- tetragonal ZnSnP₂ (110)/palmierite-type Ba₃V₂O₈ (011̄2) heterojunction: r2SCAN+rVV10 with HSE06 band edges valence band offset of the film with respect to the substrate 3.16 eV, conduction band offset of the film with respect to the substrate -0.46 eV
- P63/mmc Al5C3N(0001) on P4mm PbTiO3(100): r2SCAN+rVV10 with HSE06 band edges valence band offset of the film with respect to the substrate 1.28 eV, conduction band offset of the film with respect to the substrate 0.72 eV
- tetragonal Cu₂CdGeSe₄ (001)/tetragonal AlGaAs₂ (001) [zincblende (100)] heterojunction: r2SCAN+rVV10 with HSE06 band edges valence band offset of the film with respect to the substrate -0.77 eV, conduction band offset of the film with respect to the substrate -1.69 eV
- P-AuBr (001)/cubic GaSb (110) heterojunction: r2SCAN+rVV10 with HSE06 band edges valence band offset of the film with respect to the substrate -1.38 eV, conduction band offset of the film with respect to the substrate 0.512 eV
- Pm-3m SrTiO3(100) on P4/nmm PrSF(001): r2SCAN+rVV10 with HSE06 band edges (remark: 4f levels left out) valence band offset of the film with respect to the substrate 0.134 eV, conduction band offset of the film with respect to the substrate 1.39 eV
- orthorhombic PdS₂ (001)/perovskite YScO₃ (100) heterojunction: r2SCAN+rVV10 with HSE06 band edges valence band offset of the film with respect to the substrate 1.83 eV, conduction band offset of the film with respect to the substrate -3.56 eV
- P63/mmc InSe(0001) on R-3m Ge4As2Te7(0001): r2SCAN+rVV10 with HSE06 band edges valence band offset of the film with respect to the substrate -1.11 eV
- trigonal Pr₂O₂Se (011̄1)/tetragonal AlInP₂ (001) [zincblende (100)] heterojunction: r2SCAN+rVV10 with HSE06 band edges (remark: 4f levels left out) valence band offset of the film with respect to the substrate -0.70 eV, conduction band offset of the film with respect to the substrate 0.11 eV